Computed values

r2SCAN+rVV10 with HSE06 band edges gives the Pb_Bi defect in BiSnBS₄ (#4) (in the growth that favours it most) a ΔEf(q = +1) with the Fermi energy at the VBM of 0.83 eV and a ΔEf(q = -1) with the Fermi energy at the VBM of 1.24 eV. r2SCAN with HSE06 band edges gives the Ni_In defect in calcium indium oxide (#227) (in the growth that favours it most) a ΔEf(q = +1) with the Fermi energy at the VBM of -0.86 eV, a ΔEf(q = 0) with the Fermi energy at the VBM of 0.98 eV and a ΔEf(q = -1) with the Fermi energy at the VBM of 3.30 eV. r2SCAN with HSE06 band edges gives the V_Ag defect in Ag₂GaAlO₄ (#164) (in equilibrium with the phases into which the crystal would decompose) a ΔEf(q = 0) with the Fermi energy at the VBM of 2.16 eV and a ΔEf(q = -1) with the Fermi energy at the VBM of 2.28 eV. r2SCAN with HSE06 band edges gives the Cd_P defect in chalcopyrite cadmium silicon diphosphide (in the growth that favours it most) a ΔEf(q = +2) with the Fermi energy at the VBM of 0.75 eV, a ΔEf(q = +1) with the Fermi energy at the VBM of 1.09 eV, a ΔEf(q = -1) with the Fermi energy at the VBM of 3.92 eV and a ΔEf(q = -2) with the Fermi energy at the VBM of 6.36 eV. r2SCAN+rVV10 with HSE06 band edges predicts that C vacancy in C4H4BrN2NaO3 (C2/c) (site 8f at 0.21 0.05 0.67, in equilibrium with the phases into which the crystal would decompose) has a ΔEf(q = +2) with the Fermi energy at the VBM of 0.35 eV, a ΔEf(q = 0) with the Fermi energy at the VBM of 0.61 eV, a ΔEf(q = -1) with the Fermi energy at the VBM of 4.97 eV and a ΔEf(q = -2) with the Fermi energy at the VBM of 9.88 eV. r2SCAN+rVV10 with HSE06 band edges gives As on S's site in InSiS3 (C2/m) (site 4i at 0.43 0 0.74, in the growth that favours it most) a ΔEf(q = +3) with the Fermi energy at the VBM of 0.38 eV, a ΔEf(q = +2) with the Fermi energy at the VBM of 0.76 eV, a ΔEf(q = +1) with the Fermi energy at the VBM of 0.61 eV, a ΔEf(q = 0) with the Fermi energy at the VBM of 1.31 eV and a ΔEf(q = -1) with the Fermi energy at the VBM of 2.18 eV. r2SCAN with HSE06 band edges gives the F_O defect in LiCuCO₃ (#14) (site 4e at 0.15 0.24 0.45, in the growth that favours it most) a ΔEf(q = +1) with the Fermi energy at the VBM of 1.42 eV, a ΔEf(q = 0) with the Fermi energy at the VBM of 2.27 eV and a ΔEf(q = -1) with the Fermi energy at the VBM of 3.66 eV. r2SCAN with HSE06 band edges gives the Oᵢ defect in Mg₂ZnO₃ (#164) (in the growth that favours it most) a ΔEf(q = 0) with the Fermi energy at the VBM of 3.46 eV, a ΔEf(q = -1) with the Fermi energy at the VBM of 7.64 eV and a ΔEf(q = -2) with the Fermi energy at the VBM of 11.55 eV.